DFT results

[r2SCAN+U] Sr2ScMoO6 in C2/m, monoclinic: energy above the ground-state hull = 0.0 meV atom⁻¹, D_calc = 5.30 g/cm^3
[r²SCAN] LaRhGa in P4/nmm, tetragonal: volume-normalized absorption cross section of a small nanosphere in water (400–700 nm) = 17 μm²/μm³, volume-normalized absorption cross section of a small nanosphere in water (700–1350 nm) = 5.3 μm²/μm³
[r²SCAN] Cu4InAl in F-43m, cubic: ε_2^inter(0.5 eV) = 44, ε_2^inter(0.75 eV) = 23, ε_2^inter(1 eV) = 18, ε_2^inter(1.25 eV) = 27, ε_2^inter(1.5 eV) = 64, ε_2^inter(2 eV) = 28
[r²SCAN] ErTiGe in P4/nmm, tetragonal: distance between the nearest titanium and germanium atoms = 2.75 Å, distance between the nearest erbium and germanium atoms = 2.94 Å
[r²SCAN] BeGeAsP in I212121, (001) surface, ending in half a plane of As over BeGe: offset of the empty surface band minimum below the bulk CBM = 0.59 eV, average surface stress (f_xx + f_yy)/2 (positive in tension) = 1.1 N/m
[r2SCAN+rVV10] silicon sodium boron oxide glass (Si0.6Na0.33B0.07O1.47) (remark: a learned potential made the glass): average B Born effective charge Z* = 2.03 e, average Na Born effective charge Z* = 1.07 e, average O Born effective charge Z* = -1.59 e, average Si Born effective charge Z* = 3.07 e
[r²SCAN] C13H20O2 in Cc: r2SCAN band gap before spin-orbit correction = 4.76 eV
[vdW-DF-cx] orthorhombic CuFe2S3 (remark: in its own antiferromagnetic order): magnetic moment per atom = 0.0 μB per atom
[r²SCAN] alpha-NaCuPO4: phonon cutoff frequency = 1135 cm^-1, zone-center wavenumber ν_LO of the highest longitudinal mode = 1135 cm^-1, centroid of the phonon DOS = 431 cm^-1, Debye temperature from the mean phonon frequency = 827 K, largest phonon band gap = 294 cm^-1, phonon zero-point energy E_ZP = 80.2 meV atom⁻¹
[AM05] rock-salt TiC in Fm-3m, -1.5% uniaxial strain along [001]: density of states within about 0.2 eV of the Fermi energy = 0.148 states/eV per atom, ħω_p (directional average) = 3.607 eV, ħω_p,ab = 3.616 eV, Drude plasma energy ħω_p along the c axis = 3.587 eV, mean ρ_0 × λ over crystal directions = 23.59 10⁻¹⁶ Ω m², in-plane ρλ product = 23.25 10⁻¹⁶ Ω m²
[r²SCAN] Mn3Au5 in P4/mmm, tetragonal (remark: metallic, and in good metals electrons carry most of the heat): Pugh's ductility index (B/G) = 3.80, longitudinal sound velocity v_L = 3.49 km s⁻¹, shear wave velocity = 1.54 km s⁻¹, mean sound speed = 1.74 km s⁻¹, T_Debye = 203 K, minimal lattice thermal conductivity (k_min) = 0.56 W/m-K
[r²SCAN] V2Rh5Ir in Amm2, orthorhombic: 44 component of the elastic stiffness tensor in Voigt notation = 164 GPa, 55 component of the elastic stiffness tensor in Voigt notation = 123 GPa, 66 component of the elastic stiffness tensor in Voigt notation = 116 GPa
[r2SCAN+rVV10] Cs2Li12Te7 in P-3, trigonal: mean Bader charge on cesium atoms = 0.70 e, mean Bader charge on lithium atoms = 0.88 e, mean Bader charge on tellurium atoms = -1.71 e
[r2SCAN+rVV10] C25H35NO4 in P1, triclinic: Pugh's ductility index (B/G) = 2.19, longitudinal sound velocity v_L = 3.55 km s⁻¹, shear wave velocity = 1.89 km s⁻¹, mean sound speed = 2.11 km s⁻¹, T_Debye = 310 K, minimal lattice thermal conductivity (k_min) = 0.99 W/m-K
[r²SCAN] Cs2HgF4 in I4/mmm, tetragonal: clamped-ion dielectric permittivity ε(∞) = 2.55, ionic dielectric constant ε_ion = 7.83, refractive index = 1.60, birefringence = 0.024, below-bandgap Fresnel reflectance = 0.053, electronic part of the polarisability (α_el) = 12.8 Å³ per formula unit
[r2SCAN+U] Cs2Co3FeF12 in R-3m, rhombohedral: Co 3d PDOS at E_F (states/eV/Co atom) = 0.67, Fe 3d PDOS at E_F (states/eV/Fe atom) = 0.002, F 2p PDOS at E_F (states/eV/F atom) = 0.036
[r2SCAN with HSE06 band edges] BaZnO2 in P3121, trigonal, substitutional potassium on the barium site (remark: further charges may be stable): number of unpaired electrons (q = 0) = 1, number of unpaired electrons (q = -1) = 0.00
[r2SCAN+U] CsU2(PO4)3 in P21/c, monoclinic: average atomic basin volume of cesium from Bader analysis = 37.2 Å³, average atomic basin volume of uranium from Bader analysis = 17.5 Å³, average atomic basin volume of phosphorus from Bader analysis = 2.8 Å³, average atomic basin volume of oxygen from Bader analysis = 17.4 Å³
[GGA-PBEsol] GaAl2As3 in I-4m2, tetragonal, +1.2% biaxial strain in the (110) plane: computed VBM–CBM gap = 1.1 eV
[r²SCAN] samsonite (Ag4MnSb2S6): distance between the nearest silver and sulfur atoms = 2.40 Å, distance between the nearest antimony and sulfur atoms = 2.45 Å, distance between the nearest manganese and sulfur atoms = 2.58 Å
[r2SCAN+U] AgMnAs2O7 in C2, monoclinic: mean Bader charge on silver atoms = 0.81 e, mean Bader charge on manganese atoms = 1.92 e, mean Bader charge on arsenic atoms = 2.83 e, mean Bader charge on oxygen atoms = -1.20 e
[r2SCAN+rVV10] Cs3Y2ZrTe6 in C2/m, monoclinic: cell volume per atom = 38 Å^3/atom
[MS-B86bl] NiCu in Pm-3m, cubic: ΔE_f = 0.1 eV atom⁻¹
[r²SCAN] Sc5Co2Sn in I4/mcm, tetragonal: D_calc = 4.68 g/cm^3